First-principles data

According to r2SCAN+rVV10, trigonal Ag2ScSbO5 in P3, no. 143 has an atomic volume of 13.7 Å³ per atom.
According to PBEsol, Ga2SSe2 in Imm2 has an atomic volume of 23.5 Å³ per atom.
According to MACE-MPA-0 (machine-learned potential), tetragonal BaSrNi2Si2 in P4mm, no. 99 has an atomic volume of 25.1 Å³ per atom.
According to r²SCAN, tetragonal RuAl2Si in I-4, no. 82 has an atomic volume of 15.3 Å³ per atom.